Computed values

According to DFT (PBEsol), CdHg3ZnSTe4 (space group Cm) has a cell volume V of 617.4 Å³, a number of formula units Z of 2 and a volume per atom of 30.87 Å³.

At the r2SCAN meta-GGA level, Ca5Pd2Pb (space group I4/mcm) shows a unit cell volume of 908.2 Å³ and a number of formula units Z of 4.

At the DFT-LDA level, PbGeF4 (space group P21, #4) shows a unit cell volume (Z = 2) of 169.2 Å³.

At the PET-OMat-S (machine-learned potential) level, BaNiIrAs2 (space group F222, #22) shows a unit cell volume (Z = 4) of 425.0 Å³.